Computed values

Compound & Symmetry & Theory & Remark & Result \\
\hline
C14H12N2O4SZn & P-1, no. 2 & r2SCAN+rVV10 & - & energy above the ground-state hull 182 meV per atom; atomisation energy per atom 5.08 eV atom⁻¹; ρ 1.91 g/cm3 \\
Br6KYZn & P-31c, no. 163 & r2SCAN+rVV10 & - & energy above the ground-state hull 49 meV per atom; atomisation energy per atom 3.46 eV atom⁻¹; ρ 3.80 g/cm3 \\
TmAlCO & P63mc & r2SCAN & 4f levels left out & energy above the ground-state hull 15 meV per atom; ρ 7.24 g/cm3 \\
F6KNp & P-31c, no. 163 & r2SCAN & - & energy above the ground-state hull 2 meV per atom; atomisation energy per atom 4.83 eV atom⁻¹; ρ 4.05 g/cm3; formation energy per atom including spin-orbit coupling -3.511 eV atom⁻¹ \\
InO4Rb2Rh & P-3m1, no. 164 & r2SCAN & - & energy above the ground-state hull 8 meV per atom; atomisation energy per atom 4.04 eV atom⁻¹; ρ 6.51 g/cm3 \\
CuMn2(PO4)3 & P-1 & r2SCAN+U & - & energy above the ground-state hull 50 meV per atom; ρ 3.66 g/cm3 \\
BaF11Y3 & Pmma, no. 51 & r2SCAN & - & energy above the ground-state hull 150 meV per atom; atomisation energy per atom 5.90 eV atom⁻¹; ρ 3.33 g/cm3 \\
K3MgNp2O9 & P3m1, no. 156 & r2SCAN+U & - & energy above the ground-state hull 64 meV per atom; ρ 5.87 g/cm3 \\
C15H13ClN2O2 & P-1 & r2SCAN+rVV10 & - & energy above the ground-state hull 284 meV per atom; atomisation energy per atom 5.03 eV atom⁻¹; ρ 1.50 g/cm3 \\
O6Ra2SrU & P21/c, no. 14 & r2SCAN & - & energy above the ground-state hull 0.0 meV per atom; atomisation energy per atom 6.01 eV atom⁻¹; ρ 8.04 g/cm3; formation energy per atom including spin-orbit coupling -3.311 eV atom⁻¹ \\
NaPaTiO5 & C2/c & r2SCAN & - & energy above the ground-state hull 73 meV per atom; atomisation energy per atom 6.59 eV atom⁻¹; ρ 4.82 g/cm3; formation energy per atom including spin-orbit coupling -3.309 eV atom⁻¹ \\
Cu4O17P4SrTi & P4212, no. 90 & r2SCAN+U & - & energy above the ground-state hull 0.0 meV per atom; ρ 4.09 g/cm3 \\
AuKO8S2 & P-1, no. 2 & r2SCAN & - & energy above the ground-state hull 0.0 meV per atom; atomisation energy per atom 4.07 eV atom⁻¹; ρ 4.20 g/cm3; formation energy per atom including spin-orbit coupling -1.330 eV atom⁻¹ \\
O12YZr5 & P1, no. 1 & r2SCAN & - & energy above the ground-state hull 87 meV per atom; atomisation energy per atom 7.29 eV atom⁻¹; ρ 5.77 g/cm3 \\
AlBr6Ir & C2, no. 5 & r2SCAN+rVV10 & - & energy above the ground-state hull 0.0 meV per atom; atomisation energy per atom 3.36 eV atom⁻¹; ρ 5.47 g/cm3; formation energy per atom including spin-orbit coupling -0.824 eV atom⁻¹ \\
BaPdS2 & Cmcm, no. 63 & r2SCAN+rVV10 & - & energy above the ground-state hull 15 meV per atom; atomisation energy per atom 4.65 eV atom⁻¹; ρ 5.05 g/cm3 \\
Ruddlesden–Popper K2La2O10Ti3 & - & r2SCAN & - & energy above the ground-state hull 0.0 meV per atom; atomisation energy per atom 6.38 eV atom⁻¹; ρ 4.89 g/cm3 \\
WOCl3 & P42/mnm & r2SCAN+U+rVV10 & - & energy above the ground-state hull 0.0 meV per atom; ρ 4.59 g/cm3 \\
CuGe2MgO6 & C2/c, no. 15 & r2SCAN & - & energy above the ground-state hull 52 meV per atom; atomisation energy per atom 4.86 eV atom⁻¹; ρ 4.96 g/cm3 \\
Sr4Bi2O & I4mm & r2SCAN+rVV10 & - & energy above the ground-state hull 0.0 meV per atom; atomisation energy per atom 3.98 eV atom⁻¹; ρ 5.96 g/cm3; formation energy per atom including spin-orbit coupling -1.719 eV atom⁻¹ \\
Ag2Br8ReTl & P2/m, no. 10 & r2SCAN+rVV10 & - & energy above the ground-state hull 38 meV per atom; atomisation energy per atom 2.85 eV atom⁻¹; ρ 6.07 g/cm3; formation energy per atom including spin-orbit coupling -0.457 eV atom⁻¹ \\
AcCsMgS3 & P21/m, no. 11 & r2SCAN+rVV10 & - & energy above the ground-state hull 77 meV per atom; atomisation energy per atom 4.56 eV atom⁻¹; ρ 3.93 g/cm3; formation energy per atom including spin-orbit coupling -1.949 eV atom⁻¹ \\
AlCrGd3S7 & P1, no. 1 & r2SCAN & - & energy above the ground-state hull 4 meV per atom; atomisation energy per atom 5.22 eV atom⁻¹; ρ 5.10 g/cm3 \\
La3N4Y & Pm-3m, no. 221 & r2SCAN & - & energy above the ground-state hull 74 meV per atom; atomisation energy per atom 5.95 eV atom⁻¹; ρ 6.57 g/cm3 \\
C5H2BrI2N & Pnma, no. 62 & r2SCAN+rVV10 & - & energy above the ground-state hull 377 meV per atom; atomisation energy per atom 4.56 eV atom⁻¹; ρ 3.45 g/cm3; formation energy per atom including spin-orbit coupling 0.204 eV atom⁻¹ \\
Li2ThBr6 & P-31m & r2SCAN+rVV10 & - & energy above the ground-state hull 22 meV per atom; atomisation energy per atom 3.90 eV atom⁻¹; ρ 4.58 g/cm3; formation energy per atom including spin-orbit coupling -1.846 eV atom⁻¹ \\
Cl6Li2NaRh & R3, no. 146 & r2SCAN & - & energy above the ground-state hull 34 meV per atom; atomisation energy per atom 3.31 eV atom⁻¹; ρ 2.86 g/cm3 \\
CuF5Li & C2/c, no. 15 & r2SCAN & - & energy above the ground-state hull 68 meV per atom; atomisation energy per atom 3.23 eV atom⁻¹; ρ 3.20 g/cm3 \\
Na2Sm2Ti3O10 & I4/mmm & r2SCAN & 4f levels left out & energy above the ground-state hull 46 meV per atom; ρ 5.26 g/cm3 \\
O15Ru4Sr5 & P-3c1, no. 165 & r2SCAN & - & energy above the ground-state hull 0.0 meV per atom; atomisation energy per atom 5.28 eV atom⁻¹; ρ 5.98 g/cm3 \\
B12C2Ca & Imma, no. 74 & r2SCAN & - & energy above the ground-state hull 4 meV per atom; atomisation energy per atom 6.39 eV atom⁻¹; ρ 2.86 g/cm3 \\
C4N6Pb & Pnma, no. 62 & r2SCAN & - & energy above the ground-state hull 301 meV per atom; atomisation energy per atom 5.35 eV atom⁻¹; ρ 3.45 g/cm3; formation energy per atom including spin-orbit coupling 0.326 eV atom⁻¹ \\